rMS-RPBEl predicts that a neutral Pd-on-Sc antisite in Mg2Sc2Pd [I4/mmm] (25-atom cell, from the pure elements) (remark: doubtful: it includes the strain energy of another functional's geometry) has a formation enthalpy of -0.68 eV.
DFT (r2SCAN) predicts that a neutral W vacancy (site 3 of 3) in NbW6Mo [P4/mmm] (32-atom cell, from the pure elements) has a formation enthalpy of 3.83 eV.
DFT (r2SCAN) predicts that the neutral point defect V_O in orthorhombic Ba2 Cu1 O3 [Immm] (site 2d at 0.5 0 0.5, O-rich) has a formation enthalpy of 2.25 eV.
rVV10 gives the neutral point defect Hᵢ in monoclinic C1 Ge4 Si11 [Cm] (32-atom cell, from the pure elements) (remark: doubtful: it includes the strain energy of another functional's geometry) a formation enthalpy of -0.24 eV.
PET-MAD-S 1.6 (machine-learned potential) gives the neutral point defect V_Si (site 4 of 6) in monoclinic C4 Nb1 Si3 [Pm] (32-atom cell, from the pure elements) a formation enthalpy of 4.77 eV.
optB88-vdW predicts that the neutral point defect V_P (site 1 of 3) in orthorhombic Al7 As3 P3 Sb1 [Imm2] (28-atom cell, from the pure elements) (remark: doubtful: it includes the strain energy of another functional's geometry) has a formation enthalpy of 3.78 eV.
DFT (LDA) gives the neutral point defect V_S (site 6 of 8) in triclinic Mo1 S8 Ta1 W2 [P1] (24-atom cell, from the pure elements) (remark: doubtful: it includes the strain energy of another functional's geometry) a formation enthalpy of 3.37 eV.
DFT (r2SCAN) predicts that a neutral O vacancy in Ba2Nb5O9 [P4/mmm] (site 2h at 0.5 0.5 0.16, O-rich) has a formation enthalpy of 6.43 eV.
r2SCAN+rVV10 predicts that the neutral point defect V_Se in orthorhombic ordered CdTe₀.₂₅Se₀.₇₅ [Pmm2] (Se-rich) has a formation enthalpy of 2.93 eV.
optB88-vdW gives a neutral Se vacancy (site 2 of 5) in HfPt4Se10 [P-3m1] (45-atom cell, from the pure elements) (remark: doubtful: it includes the strain energy of another functional's geometry) a formation enthalpy of 1.74 eV.
DFT (r2SCAN) gives the neutral point defect Teᵢ in trigonal Cd1 Ge1 O6 Te1 [P312] (27-atom cell, from the pure elements) a formation enthalpy of 5.07 eV.
DFT (r2SCAN) predicts that a neutral Ge vacancy in Ge3Si13 [P1] (site 1a at 0.0 0.5 0.25, Ge-rich) (remark: ends as Si on Ge's site beside a vacancy of Si) has a formation enthalpy of 3.59 eV.
DFT (PBEsol) gives the neutral point defect V_Na in hexagonal Na1 O2 Tl1 [P6₃/mmc] (32-atom cell, from the pure elements) a formation enthalpy of 3.85 eV.
r2SCAN+rVV10 predicts that the neutral point defect Zn_Cr in rhombohedral Al1 Cr3 Se8 Zn2 [R-3m] (28-atom cell, from the pure elements) (remark: doubtful: it includes the strain energy of another functional's geometry) has a formation enthalpy of 1.67 eV.
r2SCAN+D4 gives the neutral point defect V_As (site 1 of 2) in orthorhombic As3 K2 [Fmmm] (30-atom cell, K-rich) a formation enthalpy of 0.33 eV.
r2SCAN+rVV10 predicts that a neutral Al vacancy in AlSb [F-43m] (Al-rich) has a formation enthalpy of 3.17 eV.
PET-OMat-S (machine-learned potential) gives a neutral Mn-on-Te antisite in MnCu3Te4 [P-43m] (32-atom cell, from the pure elements) a formation enthalpy of 2.58 eV.
DFT (r2SCAN) gives the neutral point defect V_Zr in C49 ZrSi₂ (Zr-rich) a formation enthalpy of 3.75 eV.
DFT (r2SCAN) predicts that the neutral point defect V_O in sodalite-type Ca₄Al₆O₁₃ (site 2a at 0 0 0, O-rich) has a formation enthalpy of 6.17 eV.
DFT (r2SCAN) predicts that the neutral point defect V_Al in ReO3-type AlF₃ (Al-rich) has a formation enthalpy of 19.67 eV.
SevenNet-l3i5 (machine-learned potential) gives the neutral point defect Rh_Pt in tetragonal Mo1 Pt4 Rh4 [I4/mmm] (27-atom cell, from the pure elements) a formation enthalpy of 0.04 eV.
r2SCAN+D3(BJ) predicts that the neutral point defect Liᵢ in trigonal Br1 H2 I3 Y2 [P3m1] (32-atom cell, from the pure elements) has a formation enthalpy of 0.44 eV.
MACE-MPA-0 (machine-learned potential) predicts that the neutral point defect Zn_Hg (next to 2 S and 2 Te) in monoclinic Hg2 S1 Te3 Zn2 [Cm] (32-atom cell, from the pure elements) has a formation enthalpy of -0.73 eV.
SCAN+rVV10 predicts that the neutral point defect V_Ta in orthorhombic Si2 Ta1 Zr3 [Fmm2] (36-atom cell, from the pure elements) (remark: doubtful: it includes the strain energy of another functional's geometry) has a formation enthalpy of 3.88 eV.